DFT results

* Zn$_3$GaRhO$_6$ [R3m]: r2SCAN meta-GGA isochoric specific heat at 298 K 0.450 J/(g K)
* Ba$_2$Y$_2$CuPtO$_8$ [Pnma]: r2SCAN meta-GGA isochoric specific heat at 298 K 0.345 J/(g K)